Calculated properties

Calculations on L12 Ni3Ge in Pm-3m with PBEsol+DMFT yield an electronic specific-heat coefficient γ of 7.836 mJ/(mol K²).

With PBEsol+DMFT, we obtain for NiIrCo2 in F222 an electronic specific-heat coefficient γ of 33.876 mJ/(mol K²).

Calculations on orthorhombic IrNi5 in Cmmm, No. 65 with PBEsol+DMFT yield an electronic specific-heat coefficient γ of 41.178 mJ/(mol K²).

With PBEsol+DMFT, we obtain for VMo2PtSe8 in P2/m an electronic specific-heat coefficient γ of 42.76 mJ/(mol K²).

With PBEsol+DMFT, we obtain for the (10-10) hexagonal FeAl6Ge2 surface in P-62m, No. 189 (t_film = 5.8 Å) an electronic specific-heat coefficient γ of 9.882 mJ/(mol K²).

Calculations on CaCoAgSi2 in I-4m2 with PBEsol+DMFT yield an electronic specific-heat coefficient γ of 16.160 mJ/(mol K²).

Calculations on hexagonal Sc2Co3Ga in P63/mmc, No. 194 with PBEsol+DMFT yield an electronic specific-heat coefficient γ of 30.810 mJ/(mol K²).

Calculations on monoclinic Ta2PdAuAl2 in C2/m, No. 12 with PBEsol+DMFT yield an electronic specific-heat coefficient γ of 8.718 mJ/(mol K²).

With PBEsol+DMFT, we obtain for tetragonal Ti2SnAsTe2 in P-4m2, No. 115 an electronic specific-heat coefficient γ of 8.634 mJ/(mol K²).

Calculations on HfFeBC in P4/nmm (+1.5% biaxial strain in the (001) plane) with PBEsol+DMFT (remark: not the ground state) yield an electronic specific-heat coefficient γ of 13.452 mJ/(mol K²).

Calculations on tetragonal LaRu2GeP in I4mm, No. 107 (+1% (001) biaxial strain) with PBEsol+DMFT yield an electronic specific-heat coefficient γ of 4.875 mJ/(mol K²).

Calculations on Sc2Fe3Ir in R-3m with PBEsol+DMFT yield an electronic specific-heat coefficient γ of 52.050 mJ/(mol K²).